[MACE-MPA-0 (machine-learned potential)] tetragonal K₃PtO₂ [P4₂/mnm]: conventional cell volume (12 atoms) = 274.5 Å³
[GGA-PBEsol] TiSi [C2/c]: conventional cell volume = 116.1 Å³, number of formula units Z = 4